r2SCAN+SOC predicts that electrons in β-MgCl2 (P-3m1) has a thermoelectric power (TEP) at 600 K with doping of 1e+18 per cubic centimetre of -461 μV/K, a thermoelectric power (TEP) at 600 K with doping of 1e+19 per cubic centimetre of -266 μV/K and a thermoelectric power (TEP) at 600 K with doping of 1e+20 per cubic centimetre of -102 μV/K.
r2SCAN+SOC gives p-type carriers in ZnP (Pbca) (remark: The undoped crystal's own electrons and holes change the coefficient by 10 μV/K or more up to 10¹⁸ per cm³ at 900 K, and the second set's often at heavier doping and lower temperature too. Those values hang on the gap, and on giving electrons and holes the same relaxation time. r2SCAN usually makes a gap too narrow. HSE06 gives these bands a gap of 1.41 eV) a thermoelectric power (TEP) at 600 K with doping of 1e+18 per cubic centimetre of 548 μV/K, a thermoelectric power (TEP) at 600 K with doping of 1e+19 per cubic centimetre of 351 μV/K, a thermoelectric power (TEP) at 600 K with doping of 1e+20 per cubic centimetre of 164 μV/K and a thermoelectric power (TEP) at 600 K with doping of 1e+21 per cubic centimetre of 48 μV/K.
HSE06+SOC predicts that electron transport in NaBa₃BiO₆ (R3̄c) has a thermoelectric power (TEP) at 600 K with doping of 1e+18 per cubic centimetre of -508 μV/K, a thermoelectric power (TEP) at 600 K with doping of 1e+19 per cubic centimetre of -313 μV/K, a thermoelectric power (TEP) at 600 K with doping of 1e+20 per cubic centimetre of -137 μV/K and a thermoelectric power (TEP) at 600 K with doping of 1e+21 per cubic centimetre of -31 μV/K.
r2SCAN+SOC predicts that electron transport in selenium disulfide (C2) has a thermoelectric power (TEP) at 600 K with doping of 1e+18 per cubic centimetre of -680 μV/K, a thermoelectric power (TEP) at 600 K with doping of 1e+19 per cubic centimetre of -483 μV/K, a thermoelectric power (TEP) at 600 K with doping of 1e+20 per cubic centimetre of -297 μV/K and a thermoelectric power (TEP) at 600 K with doping of 1e+21 per cubic centimetre of -149 μV/K.
r2SCAN+SOC gives p-type carriers in neodymium dioxymonocyanamide (P3̄m1) a thermoelectric power (TEP) at 600 K with doping of 1e+18 per cubic centimetre of 820 μV/K, a thermoelectric power (TEP) at 600 K with doping of 1e+19 per cubic centimetre of 621 μV/K, a thermoelectric power (TEP) at 600 K with doping of 1e+20 per cubic centimetre of 423 μV/K and a thermoelectric power (TEP) at 600 K with doping of 1e+21 per cubic centimetre of 230 μV/K.
r2SCAN+SOC gives electrons in Sr2ZnP2 (Cmc21) a thermoelectric power (TEP) at 600 K with doping of 1e+18 per cubic centimetre of -533 μV/K, a thermoelectric power (TEP) at 600 K with doping of 1e+19 per cubic centimetre of -337 μV/K, a thermoelectric power (TEP) at 600 K with doping of 1e+20 per cubic centimetre of -159 μV/K and a thermoelectric power (TEP) at 600 K with doping of 1e+21 per cubic centimetre of -65 μV/K.
r2SCAN+SOC predicts that holes in Bi2Ge3S6 (C2/m) (remark: The undoped crystal's own electrons and holes change the coefficient by 10 μV/K or more up to 10¹⁸ per cm³ at 300 K, up to 10¹⁹ at 600 K and up to 10²⁰ at 900 K, and the second set's often at heavier doping and lower temperature too. Those values, of which some even have their sign reversed, hang on the gap, and on giving electrons and holes the same relaxation time. r2SCAN usually makes a gap too narrow. HSE06 gives these bands a gap of 0.38 eV) has a thermoelectric power (TEP) at 600 K with doping of 1e+19 per cubic centimetre of 130 μV/K, a thermoelectric power (TEP) at 600 K with doping of 1e+20 per cubic centimetre of 190 μV/K and a thermoelectric power (TEP) at 600 K with doping of 1e+21 per cubic centimetre of 51 μV/K.
HSE06+SOC gives p-type carriers in TiRuGe (Ima2) a thermoelectric power (TEP) at 600 K with doping of 1e+18 per cubic centimetre of 4 μV/K, a thermoelectric power (TEP) at 600 K with doping of 1e+19 per cubic centimetre of 4 μV/K, a thermoelectric power (TEP) at 600 K with doping of 1e+20 per cubic centimetre of 5 μV/K and a thermoelectric power (TEP) at 600 K with doping of 1e+21 per cubic centimetre of 7 μV/K.
r2SCAN+SOC gives electrons in C4H14CdCl4N2 (P21/c) a thermoelectric power (TEP) at 600 K with doping of 1e+18 per cubic centimetre of -578 μV/K, a thermoelectric power (TEP) at 600 K with doping of 1e+19 per cubic centimetre of -380 μV/K, a thermoelectric power (TEP) at 600 K with doping of 1e+20 per cubic centimetre of -191 μV/K and a thermoelectric power (TEP) at 600 K with doping of 1e+21 per cubic centimetre of -41 μV/K.
HSE06+SOC predicts that p-type carriers in YBS₃ (P2₁/c) has a thermoelectric power (TEP) at 600 K with doping of 1e+18 per cubic centimetre of 697 μV/K, a thermoelectric power (TEP) at 600 K with doping of 1e+19 per cubic centimetre of 498 μV/K, a thermoelectric power (TEP) at 600 K with doping of 1e+20 per cubic centimetre of 303 μV/K and a thermoelectric power (TEP) at 600 K with doping of 1e+21 per cubic centimetre of 130 μV/K.
r2SCAN+SOC gives electrons in Zn2P2S6 (C2/m) a thermoelectric power (TEP) at 600 K with doping of 1e+18 per cubic centimetre of -497 μV/K, a thermoelectric power (TEP) at 600 K with doping of 1e+19 per cubic centimetre of -307 μV/K, a thermoelectric power (TEP) at 600 K with doping of 1e+20 per cubic centimetre of -176 μV/K and a thermoelectric power (TEP) at 600 K with doping of 1e+21 per cubic centimetre of -125 μV/K.
HSE06+SOC gives holes in beta-BaZn2As2 (I4/mmm) a thermoelectric power (TEP) at 600 K with doping of 1e+18 per cubic centimetre of 94 μV/K, a thermoelectric power (TEP) at 600 K with doping of 1e+19 per cubic centimetre of 255 μV/K, a thermoelectric power (TEP) at 600 K with doping of 1e+20 per cubic centimetre of 121 μV/K and a thermoelectric power (TEP) at 600 K with doping of 1e+21 per cubic centimetre of 84 μV/K.